DFT results

r2SCAN with HSE06 band edges gives In vacancy in Y3InO6 (R-3) (site 3b at 0 0 0.5) an emission width at 300 K (electron capture at charge -2) of 0.64 eV.